## MnGeTeO6 in P-31c
HSE06 results
maximum absolute local magnetic moment on Mn (atomic-sphere integration): 4.36 μ_B

## ordered Zr0.5Ti0.5F3 in R-3m
r2SCAN+U shifted to the HSE06 gap results
index of refraction at 589 nm for light polarized perpendicular to the c-axis: 3.05
refractive index n in the crystallographic c direction at λ = 589 nm: 2.97